compound	symmetry	method	remark	magnetization M [μ_B/atom]
RaGdAgS3	C2/m	r2SCAN+rVV10	-	0.00
rhombohedral GeSiAs₂	No. 160	r2SCAN+D4	-	0.00
monoclinic Mg₈Sn₈Sb₁₅As	No. 5	DFT-HSE06	-	0.00
monoclinic Ba₂Fe₃B₅	No. 5	DFT-r2SCAN	-	0.00
trigonal CsCaUI₆	No. 163	r2SCAN+U	-	0.33
tetragonal CuMg₂InS₄	No. 121	DFT-HSE06	-	0.00
monoclinic Li₄MnCr₃(PO₄)₄	No. 6	r2SCAN+U	-	0.04
orthorhombic Sc₃Se	No. 63	DFT-r2SCAN	the magnetic order is undecided	0.00